Computed values

wurtzite ZnS in P63mc, on the r2SCAN structure by G0W0 from r2SCAN => calculated E_g (direct) 3.77 eV; vs measured: band gap 3.91 eV (2H, 2 K, gap at Gamma)
Al4N2PSb in Pm, +1.5% uniaxial strain along [001], other dimensions held by DFT-PBEsol => mean nearest-neighbor separation 2.072 Å, distance from antimony to the closest atom in its first coordination shell 2.591 Å, longest Sb–X distance (X = first-shell neighbor) 2.650 Å
SnZnNa₂O₄ in P2/m by DFT-r2SCAN => E above hull 32 meV/atom, cohesive energy of the solid 4.10 eV/atom, volumetric mass density 5.35 g/cm³, ΔH_f (incl. SOC) -1.817 eV/atom
Mg₃SrSiN₄ in I4₁/a, strontium-on-magnesium antisite (Sr_Mg), site 16f at 0.03 0.4 0.06 by r2SCAN with HSE06 band edges => zero-phonon line for electron capture in charge state +1 2.96 eV, reorganisation energy λ for electron capture by a centre of charge +1 0.83 eV, ⟨ħω⟩ (e⁻ capture, initial q = +1) 68 meV, lower-bound Huang-Rhys factor for capture of an electron by the defect with charge +1 12.3, classical barrier height E_b for radiationless electron capture at defect charge +1 1.35 eV, luminescence band maximum for radiative capture of an electron by the defect with charge +1 2.12 eV
GaBiTe in Cm, nitrogen at the tellurium position (N_Te), site 2a at 0.25 0 0.68, in the growth that favours it most by r2SCAN+rVV10 with HSE06 band edges => formation energy with the Fermi level at midgap 1.98 eV
CuScLa₂ in P4mm by PET-OMat-S (machine-learned potential) => min. optical phonon freq. at Γ (imag. as negative) 65.13 cm^-1
Pd₂Cu in I4/mmm by DFT-PBEsol => volume 13.5 Å³/atom
AuInSb in F-43m by DFT-HSE06 => DOS within ~0.4 eV of E_F 0.473 states/eV per atom
Cd₃K₂O₄ in C2/c by DFT-HSE06 => calculated E_g 2.09 eV
VRh₂Na₃S₆ in C2/m by DFT-r2SCAN => E_form -1.05 eV/atom
ordered Zr₀.₇₅Ti₀.₂₅O₂ in I4̄2m, manganese at the zirconium position (Mn_Zr), site 4d at 0 0.5 0.25 by DFT-HSE06 => (−/2−) CTL above the VBM 2.51 eV, (−/2−) CTL below the CBM 2.62 eV
Ta₂ZrC₃ in P3̄m1 by r2SCAN, at 300 K with vibrations => equilibrium volume at 300 K (r2SCAN + phonons) 11.78 Å³/atom
Os(0001) on AlN(10−10) (wurtzite structure) by r2SCAN+rVV10 => separation between the metal and substrate slabs 2.14 Å
InAc₃O₆ in Cmc2₁ by DFT-r2SCAN => mean Bader basin volume V_Bader of In 16.2 Å3, mean Bader basin volume V_Bader of Ac 22.2 Å3, mean Bader basin volume V_Bader of O 16.4 Å3
CsMoO3(IO3) in Pna21 by DFT-r2SCAN => refractive index for light polarized along the a axis 1.956, refractive index for light polarized along the b axis 1.892, refractive index n_c (E ∥ c) 1.982
AuCuPd₂V₆ in Amm2, -3% uniaxial strain along [001] by r2SCAN+SOC => DOS within ~0.2 eV of E_F 0.801 states/eV per atom, strain energy per atom 3.412 meV/atom, uniaxial stress (+ tensile, − compressive) -2.941 GPa
gold(111) (Fm3̄m)/barium magnesium tungstate (111) (Fm3̄m) by r2SCAN+rVV10 (remark: this method failed a lab check: work of separation) => work of interfacial separation 0.86 J m⁻²
rock-salt PaP by DFT-r2SCAN => calculated E_g 0.00 eV
AlGaIn₂Sb₄ in Amm2 by DFT (LDA) => volume 30.8 Å³/atom
Sn₂PdCa in Cmcm by DFT-r2SCAN => bulk elastic modulus 65 GPa
rhombohedral AlPrO₃ by DFT-r2SCAN => vib. free energy (50 K) 71 meV/atom, vib. free energy (100 K) 70 meV/atom, vib. free energy (200 K) 62 meV/atom, vib. free energy (298 K) 48 meV/atom, vib. free energy (600 K) -31 meV/atom, vib. free energy (1000 K) -191 meV/atom
ordered ZnTe₀.₇₅S₀.₂₅ in P4̄3m, (331)-oriented surface by DFT-r2SCAN => γ_surf 0.43 J m⁻²
AlTa₃C₂ MAX phase, (101̄0)-oriented surface, C (out of TaC) termination above Ta (out of TaC) and TaAl by DFT-r2SCAN => E_vac − E_F 5.02 eV
Ge₁₁As₁₁Te₁₆Se₆₂ glass by r2SCAN+rVV10 (remark: a learned potential made the glass) => gravimetric density 4.562 g/cm³, Young's modulus 15.138 GPa, average coordination number 2.360, average bond length 2.451 Å, energy of formation -0.044 eV/atom
Ca2IrIn8 in P4/mmm by DFT-r2SCAN => free-carrier plasma energy without interband screening 4.74 eV, minimum principal-axis bare plasma energy ħω_p,min 3.82 eV, lowest-energy plasmon 11.86 eV, −ε_1/ε_2 at 633 nm 0.66, solar absorptance α_s (opaque) 27 %, visible light transmission (VLT) through a 10 nm film 18 %
SrSb in P6₃/mmc by TM => volume 36.4 Å³/atom
ZnCdSi₂As₄ in I4̄, copper at the zinc position (Cu_Zn) by r2SCAN, against HSE06's band edges => E_A − E_V 0.40 eV, deepest defect level measured from the nearest band edge 0.40 eV
Al₂CuNi in Fm3̄m by DFT-r2SCAN => interband imaginary permittivity ε″ at 3 eV 12, interband imaginary permittivity ε″ at 5 eV 11
RbLiS in P-6m2, on the lattice of RbLiSe by DFT-PBEsol => mean nearest-neighbor separation 2.870 Å, ⟨d_NN⟩ (S site, 3-fold coordination) 2.532 Å
Rh8Zn5B4 in Cmmm, Rh and Zn on each other's sites, charge: 0 by DFT-r2SCAN => swap energy ΔE_swap for two nearby atoms 2.22 eV
Cr₁.₂₅Ta₃.₇₅Si₃ in I4/mcm, random mixed crystal by DFT-r2SCAN => E_form -0.47 eV/atom
KGdW2O8 in C2/c by DFT-r2SCAN => effective density of states in the valence band at 300 K 3.6e+20 cm⁻³, energy separation to the next valence band of the same spin 0.03 eV, ΔE to VB top of opposite spin 0.01 eV